First-principles data

Compound, Space group, Theory, Result
Ag₃As₂K₃, #166, LAK, "cell volume V (hexagonal axes, 24 atoms) 697.6 Å³; volume per atom 29.07 Å³"
Ru₃V, #221, TM, unit cell volume 53.96 Å³; number of atoms in the cell 4
Au₃BaGa₄, #123, RPBE, unit cell volume (Z = 1) 187.9 Å³; volume per atom 23.49 Å³
NaCl-type BrRb, -, PET-OMat-S (machine-learned potential), unit cell volume (8 atoms) 346.2 Å³; volume per atom 43.27 Å³
Rh2AuGa, P4/mmm, r²SCAN, conventional cell volume 58.64 Å³; number of atoms in the cell 4; volume per atom 14.66 Å³
TiBi2S6, Fdd2, GGA-PBE, unit cell volume (Z = 8) 2561 Å³
BrI₂Pd, #12, r2SCAN+rVV10, conventional cell volume 473.4 Å³; number of atoms in the cell 16
MgPb₃Sn₂Te₆, #156, vdW-DF2, cell volume V 440.5 Å³; number of formula units Z 1; volume per atom 36.71 Å³
Mg2Sc6BO, Fm-3m, GGA-PBEsol, conventional cell volume (40 atoms) 768.2 Å³
HfN₄Si₂, #11, optB88-vdW, cell volume 173.2 Å³; number of atoms in the cell 14
O₅Ta₂, #59, PET-OMat-S (machine-learned potential), cell volume V 198.0 Å³; number of formula units Z 2; volume per atom 14.14 Å³
BGaInP₃, #8, GGA-PBE, unit-cell volume (24 atoms) 457.2 Å³
BrCs₂F, #166, SG4, "volume of the conventional unit cell (hexagonal axes, 12 atoms) 432.5 Å³"
Cl₃FrTl₂, #139, PET-MAD-S 1.6 (machine-learned potential), unit cell volume 450.4 Å³; number of formula units Z 2; volume per atom 37.53 Å³
BaBiGePt₂, #11, GGA-PBEsol, cell volume V (Z = 2) 228.8 Å³
GeO₄Zr, #65, GGA-PBE, unit-cell volume (12 atoms) 139.5 Å³
Al₃Co₄Sc, #123, r²SCAN, volume of the unit cell 98.80 Å³; number of formula units Z 1
C₅H₁₂ClNO₂, #4, r2SCAN+rVV10, unit-cell volume 367.9 Å³; number of atoms in the cell 42; volume per atom 8.760 Å³
Rh₃Ti, #221, DFT-LDA, conventional cell volume 53.83 Å³; number of atoms in the cell 4
AgHO₆P₂, #155, PBE+D3(BJ), volume of the conventional unit cell (hexagonal axes) 241.0 Å³; number of formula units Z 3
Ag₅CuIn₂, #123, r²SCAN, unit cell volume 141.0 Å³; number of formula units Z 1; volume per atom 17.62 Å³
InNi₂Zr₂, #65, r²SCAN, cell volume (10 atoms) 176.3 Å³
CaO₃Ti, #38, GGA-PBE, volume of the conventional unit cell (Z = 2) 119.8 Å³
CuPd₄W, #47, r²SCAN, volume of the unit cell (6 atoms) 86.58 Å³